Calculated properties

With r²SCAN+rVV10, we obtain for KO6OsW (space group Imma, no. 74) a unit cell volume (36 atoms) of 528.5 Å³.